{"compound": "samarium thorium oxide Sm2Th3O9", "space_group": "No. 119", "method": "DFT (r2SCAN)", "remark": "4f moments left out", "net magnetic moment [μB/formula unit]": 0.00}
{"compound": "thallium indium selenide Tl4In2Se5", "space_group": "No. 14", "method": "HSE06+D3", "magnetic moment per formula unit [μB]": 0.00}
{"compound": "Y-Fe-Al compound Y3Fe8Al", "space_group": "No. 160", "method": "DFT (r2SCAN)", "total magnetic moment [μB/formula unit]": 0.00}
{"compound": "LiYSi2O6", "space_group": "No. 15", "method": "DFT (r2SCAN)", "net moment per formula unit [μB]": 0.00}
{"compound": "V-Fe-Co-Ga compound VFeCoGa", "space_group": "No. 216", "method": "TASK", "remark": "doubtful; other calculations of this phase find no net moment", "total magnetic moment [μB/formula unit]": 2.09}
{"compound": "Cu2Sb-type manganese aluminum germanide", "method": "DFT (PBEsol)", "net moment [μB per formula unit]": 1.74}
{"compound": "thallium calcium manganese bromide TlCaMnBr5", "space_group": "No. 15", "method": "r2SCAN+U+rVV10", "magnetic moment [μB/formula unit]": 0.00}
{"compound": "CsAu3", "space_group": "I4122", "method": "DFT (r2SCAN)", "net moment [μB/formula unit]": 0.00}
{"compound": "K2GeTeS2", "space_group": "No. 12", "method": "r2SCAN+rVV10", "net moment [μB/formula unit]": 0.00}
{"compound": "cerium cobalt boride Ce3Co11B4", "space_group": "No. 191", "method": "DFT (r2SCAN)", "net magnetic moment per formula unit [μB]": 7.29}
{"compound": "U-Pt-Cd compound U2Pt2Cd", "space_group": "No. 127", "method": "DFT (r2SCAN)", "magnetic moment per formula unit [μB]": 0.00}
{"compound": "barium zinc tin nitride BaZn3SnN4", "space_group": "No. 8", "method": "DFT (r2SCAN)", "magnetic moment per formula unit [μB]": 0.00}